DFT results

crystal; space group; system; functional; remark; result
Mo2SSe2Te; P3m1, #156; lattice fixed to that of Sn2SSe2Te; r²SCAN; -; magnetic moment per atom 0.67 Bohr magnetons per atom
ZrP2S6; P42/m, #84; phosphorus vacancy, at the chemical potential limit most favorable to the defect; r²SCAN with HSE06 band edges; -; "E_f(q = +3, E_F = E_VBM) 0.85 eV; E_f(q = +2, E_F = E_VBM) 0.57 eV; E_f(q = +1, E_F = E_VBM) 0.47 eV"
PtCs4O4; C2/m, #12; biaxial ε_∥ = -1.5%, (001) plane; SevenNet-0 (machine-learned potential); -; V/N 25.6 Å³ per atom
Co3W; P4/mmm, #123; -; PBEsol+SOC; -; "electronic density of states near the Fermi level (within about 0.2 eV) 1.012 states/eV per atom; maximum spin magnetic moment on a single atom 1.721 μ_B; max. abs. orbital moment on a single atom 0.064 μ_B"
VFeCoIr; Pmmm; -; r²SCAN; -; "main component V_zz of the EFG tensor at Co 2.55 ×10²¹ V/m²; Co quadrupolar asymmetry parameter η_Q 0.29; unsigned quadrupole coupling constant (QCC) of Co 25.9 MHz; highest pure quadrupole resonance frequency of cobalt 5.50 MHz"
HgSr; Pm-3m, #221; -; r²SCAN; -; bulk modulus B 33 GPa
AcCa2TlSe4; P2/m, #10; -; r²SCAN+rVV10; -; "distance to the convex hull 73 meV/atom; energy of cohesion 4.61 eV per atom; ρ 5.87 g/cm^3; formation enthalpy with spin-orbit coupling -1.912 eV per atom"
Rb2NaRuF6; Fm-3m; -; r²SCAN; -; fluorine site moment 0.00 μ_B
BaSnNb2O8; C2/m; (110) surface, 10.0 Å film; r²SCAN; -; surface ionization energy 6.80 eV
PtNi7As2; I4/mmm, #139; -; r²SCAN; -; V/N 12.6 Å³ per atom
Bi3Ba5; P63/mcm, #193; -; r²SCAN+rVV10; -; "main component V_zz of the EFG tensor at Bi 17.3 ×10²¹ V/m²; Bi quadrupolar asymmetry parameter η_Q 0.31; unsigned quadrupole coupling constant (QCC) of Bi 177 MHz; highest pure quadrupole resonance frequency of bismuth 29.3 MHz"
Sr2SnGe2; Cmmm; -; r²SCAN; -; "main component V_zz of the EFG tensor at Sr 2.55 ×10²¹ V/m²; Sr quadrupolar asymmetry parameter η_Q 0.47; unsigned quadrupole coupling constant (QCC) of Sr 18.8 MHz; highest pure quadrupole resonance frequency of strontium 3.08 MHz; main component V_zz of the EFG tensor at Sn -23.3 ×10²¹ V/m²; Sn quadrupolar asymmetry parameter η_Q 0.77"
Cu2In2SeS3; C2; (110) surface, ending in Cu over S, from the bulk band edges; HSE06; -; surface ionization energy 5.72 eV
YGe(001)/InGaN2(010) [wurtzite (10-10)] stack; -; -; r²SCAN+rVV10; this method failed a lab check: work of separation; ideal work of separation 2.64 J/m^2
Ti2CoS4; C2/m, #12; -; PBEsol+DMFT; -; "max. long-lived d moment (PM state) 0.639 μ_B; maximum instantaneous local moment of a d shell 1.536 μ_B; mass enhancement m*/m 1.775"
Al2PtPd8; C2/m, #12; -; r²SCAN; -; "main component V_zz of the EFG tensor at Al 0.95 ×10²¹ V/m²; Al quadrupolar asymmetry parameter η_Q 0.80; unsigned quadrupole coupling constant (QCC) of Al 3.38 MHz; highest pure quadrupole resonance frequency of aluminum 0.924 MHz"
stannite Cu2CdSnSe4; I-42m; -; r²SCAN with spin–orbit coupling; The undoped crystal's own electrons and holes change the coefficient by 10 μV/K or more up to 10¹⁹ per cm³ at 300 K, up to 10²⁰ at 600 K and up to 10²⁰ at 900 K, and the second set's often at heavier doping and lower temperature too. Those values, of which some even have their sign reversed, hang on the gap, and on giving electrons and holes the same relaxation time. r2SCAN can close a real gap; "undoped electrical conductivity over relaxation time along the a axis at 300 K 0.55 ×10¹⁸ per Ω m s; undoped electrical conductivity over relaxation time along the a axis at 600 K 1.6 ×10¹⁸ per Ω m s; undoped electrical conductivity over relaxation time along the a axis at 900 K 3.1 ×10¹⁸ per Ω m s; undoped electrical conductivity over relaxation time along the c axis at 300 K 0.69 ×10¹⁸ per Ω m s; undoped electrical conductivity over relaxation time along the c axis at 600 K 1.9 ×10¹⁸ per Ω m s; undoped electrical conductivity over relaxation time along the c axis at 900 K 3.6 ×10¹⁸ per Ω m s"
Cs2BaSe2O6; R-3m, #166; -; r²SCAN; -; "distance to the convex hull 35 meV/atom; energy of cohesion 4.09 eV per atom; ρ 4.54 g/cm^3"
SnAl2Mg5; I4/mcm, #140; -; r²SCAN; -; DOS at E_F with SOC 0.45 per eV per atom
BaGeB2S6; P1, #1; -; r²SCAN; without LO-TO splitting; maximum zone-center phonon frequency (no LO-TO splitting) 699 cm⁻¹
Zr2S; Pnnm; (110) surface, ending in S over Zr; r²SCAN; -; vacuum work function 3.37 eV
AgPd3Sc4; P4/mmm, #123; -; r²SCAN; -; "ε_2^inter(0.5 eV) 16; ε_2^inter(0.75 eV) 8.5; ε_2^inter(1 eV) 12; ε_2^inter(1.25 eV) 8.8; ε_2^inter(1.5 eV) 6.8; ε_2^inter(2 eV) 4.9"
BiAgO2; P21/m, #11; temp. 300 K; r²SCAN+rVV10; -; "phonon thermal conductivity along the a axis 5.4 W/m·K; b-axis lattice thermal conductivity 5.9 W/m·K; c-axis phonon thermal conductivity k_ph 3.5 W/m·K"
Zn3Ta4; P6/mmm, #191; -; r²SCAN; -; "average Bader volume of Ta 17.1 Å³; average Bader volume of Zn 14.2 Å³"
Cu2CaGeSe4; I-42m, #121; (100) face, t_film = 15.2 Å; r²SCAN; -; computed energy gap 1.12 eV
Li8CoN3; C2/m; -; r²SCAN; -; "first-neighbor distance r(Co–N) 1.80 Å; first-neighbor distance r(Li–N) 1.92 Å; nearest-neighbour spacing d(Li–Li) 2.10 Å"
C3H9N9O; P21; -; r²SCAN+rVV10; -; "distance to the convex hull 94 meV/atom; energy of cohesion 4.35 eV per atom; ρ 1.68 g/cm^3"
TaC(100)/SnS(100) stack; -; -; r²SCAN+rVV10; -; "closest atomic contact across the interface 2.59 Å; interfacial dipole 0.14 eV"
ZnSn(BO3)2; R-3; -; HSE06; -; "computed minimum direct energy gap 5.58 eV; ρ 5.18 g/cm^3; decomposition energy ΔE_d (compound minus competing phases) 32 meV/atom"
Ga5In3Se4S4; P3m1, #156; -; HSE06+D3(BJ); -; "computed largest energy gap near the Fermi level 1.635 eV; computed HOMO-LUMO gap 1.635 eV"
Ba2Te; R-3m, #166; -; r²SCAN; -; V/N 55.3 Å³ per atom
chalcopyrite AgGaSe2; I-42d; -; HSE06 with spin–orbit coupling; -; "undoped electrical conductivity over relaxation time along the a axis at 900 K 0.00095 ×10¹⁸ per Ω m s; undoped electrical conductivity over relaxation time along the c axis at 900 K 0.0010 ×10¹⁸ per Ω m s"